First-principles data

r²SCAN with HSE06 band edges predicts that a vacant oxygen site (Va(O)) in YCuOSe (space group P4/nmm) (in the growth that favours it most) (remark: further charges may be stable) has a formation energy with Fermi level at valence band top (charge +2) of 0.36 eV, a formation energy with Fermi level at valence band top (charge +1) of 1.32 eV and a formation energy with Fermi level at valence band top (charge 0) of 3.03 eV. r²SCAN with HSE06 band edges predicts that a silicon atom occupying an aluminum lattice site (Si(Al)) in SrAl2S4 (space group Fddd) (site 32h at 0.12 0.26 0.75, in the growth that favours it most) (remark: further charges may be stable) has a formation energy with Fermi level at valence band top (charge +1) of -2.07 eV, a formation energy with Fermi level at valence band top (charge 0) of 1.67 eV, a formation energy with Fermi level at valence band top (charge -1) of 4.99 eV, a formation energy with Fermi level at valence band top (charge -2) of 9.79 eV and a formation energy with Fermi level at valence band top (charge -3) of 14.50 eV. r²SCAN with HSE06 band edges gives a fluorine atom occupying an oxygen lattice site (F(O)) in SrTeO4 (space group Pbcn) (site 8d at 0.21 0.33 0.13, in the growth that favours it most) a formation energy with Fermi level at valence band top (charge +1) of -1.74 eV, a formation energy with Fermi level at valence band top (charge 0) of 1.45 eV and a formation energy with Fermi level at valence band top (charge -1) of 4.09 eV. r²SCAN+rVV10 with HSE06 band edges gives a titanium atom occupying a tantalum lattice site (Ti(Ta)) in Tl3Cu3Ta2S8 (space group C2) (in the growth that favours it most) (remark: further charges may be stable) a formation energy with Fermi level at valence band top (charge +1) of 1.56 eV, a formation energy with Fermi level at valence band top (charge 0) of 1.06 eV and a formation energy with Fermi level at valence band top (charge -1) of 1.29 eV.